Calculated properties

Within r2SCAN shifted to the HSE06 gap, Ba$_2$SrSeO$_6$ (Fm$\bar{3}$m) is found to have a refractive index in the long-wavelength limit of 1.91, a high-frequency dielectric constant ε$_∞$ of 3.63, a real part of the complex refractive index at 589 nm of 1.93, a V-number of 48, a photon energy hν at the 1 per micron onset of direct absorption of 5.37 eV and a computed absorption onset relative to the band gap of 0.80 eV.
Within r2SCAN shifted to the HSE06 gap, LiCm$_2$HO$_3$ (Immm) is found to have a refractive index in the long-wavelength limit of 2.26, a high-frequency dielectric constant ε$_∞$ of 5.10, a real part of the complex refractive index at 589 nm of 2.32, a double refraction at long wavelengths of 0.103, a birefringence at 589 nm of 0.115 and a V-number of 27.
triclinic C12H12AgN3O5 (P-1) was studied in r2SCAN+rVV10 shifted to the HSE06 gap, where its refractive index in the long-wavelength limit equals 1.79, its high-frequency dielectric constant ε$_∞$ equals 3.22, its real part of the complex refractive index at 589 nm equals 1.85, its double refraction at long wavelengths equals 0.264, its birefringence at 589 nm equals 0.314 and its V-number equals 18.
Within r2SCAN+rVV10 shifted to the HSE06 gap, C$_9$H$_7$CrO$_3$ (P$\bar{1}$) is found to have a refractive index in the long-wavelength limit of 1.95, a high-frequency dielectric constant ε$_∞$ of 3.82, a real part of the complex refractive index at 589 nm of 2.07, a double refraction at long wavelengths of 0.085, a birefringence at 589 nm of 0.198 and a V-number of 8.3.